Simulation summary

Task: estimate the DFT-r2SCAN result for Hf$_{7}$Ca$_{2}$O$_{16}$ (R$\bar{3}$, no. 148).
Answer: rms displacement at 298 K (Ca, c) 0.078 Å, rms displacement at 298 K (Ca, perpendicular to c) 0.085 Å, rms displacement at 298 K (Hf, c) 0.054 Å, rms displacement at 298 K (Hf, perpendicular to c) 0.055 Å, rms displacement at 298 K (O, c) 0.074 Å and rms displacement at 298 K (O, perpendicular to c) 0.074 Å

Q: What does r2SCAN+U give for angelellite (Fe$_{4}$O$_{11}$As$_{2}$) (P$\bar{1}$, no. 2)?
A: The rms displacement at 298 K (Fe, a) is 0.066 Å, the rms displacement at 298 K (Fe, b) is 0.069 Å, the rms displacement at 298 K (Fe, c) is 0.077 Å, the rms displacement at 298 K (As, a) is 0.067 Å, the rms displacement at 298 K (As, b) is 0.060 Å and the rms displacement at 298 K (As, c) is 0.060 Å.

Q: What does r2SCAN+U give for Co$_{2}$O$_{5}$P (C2/c, no. 15)?
A: The rms displacement at 298 K (Co, a) is 0.066 Å, the rms displacement at 298 K (Co, b) is 0.065 Å, the rms displacement at 298 K (Co, c) is 0.075 Å, the rms displacement at 298 K (P, a) is 0.057 Å, the rms displacement at 298 K (P, b) is 0.056 Å and the rms displacement at 298 K (P, c) is 0.061 Å.

Q: What does DFT-r2SCAN give for CuCrGeS4 (Imma)?
A: The rms displacement at 298 K (Cu, a) is 0.103 Å, the rms displacement at 298 K (Cu, b) is 0.092 Å, the rms displacement at 298 K (Cu, c) is 0.097 Å, the rms displacement at 298 K (Cr, a) is 0.070 Å, the rms displacement at 298 K (Cr, b) is 0.072 Å and the rms displacement at 298 K (Cr, c) is 0.071 Å.